Within r²SCAN+rVV10, a SrFI/Bi2Te2Se van der Waals heterostructure is found to have a binding energy between the layers of 10.3 meV/Å^2, an interlayer spacing of 3.83 Å and an interface dipole Δ of -0.0960 eV.
Within r²SCAN+rVV10, a ZrSeS/MoTe2 van der Waals heterostructure is found to have a binding energy between the layers of 15.68 meV/Å^2, an interlayer spacing of 3.54 Å and an interface dipole Δ of 0.198 eV.
Within r²SCAN+rVV10, a MoO3/PbI2 van der Waals heterostructure (remark: unreliable, as it has next to no gap) is found to have a binding energy between the layers of 6.92 meV/Å^2, an interlayer spacing of 3.18 Å and an interface dipole Δ of 0.449 eV.
an InOCl/In2Se3-tet van der Waals heterostructure was studied in r²SCAN+rVV10, where its binding energy between the layers equals 9.28 meV/Å^2, its interlayer spacing equals 3.41 Å and its interface dipole Δ equals -0.0178 eV.
a CF/BiClTe van der Waals heterostructure was studied in r²SCAN+rVV10, where its binding energy between the layers equals 11.3 meV/Å^2 and its interlayer spacing equals 3.26 Å.
MoO3 on SiH was studied in r²SCAN+rVV10 (remark: unreliable, as it has next to no gap), where its binding energy between the layers equals 10.0 meV/Å^2, its interlayer spacing equals 2.35 Å and its interface dipole Δ equals 1.63 eV.
Within r²SCAN+rVV10, a WSeS/W0.5Mo0.5Se2 van der Waals heterostructure is found to have a binding energy between the layers of 17.5 meV/Å^2, an interlayer spacing of 3.47 Å and an interface dipole Δ of 0.0277 eV.
Within r²SCAN+rVV10, a WTeS/ZrS2 van der Waals heterostructure is found to have a binding energy between the layers of 15.58 meV/Å^2, an interlayer spacing of 3.332 Å and an interface dipole Δ of -0.048 eV.
Within r²SCAN+rVV10, GaS on Mo0.75W0.25S2 is found to have a binding energy between the layers of 15.06 meV/Å^2, an interlayer spacing of 3.451 Å and an interface dipole Δ of -0.058 eV.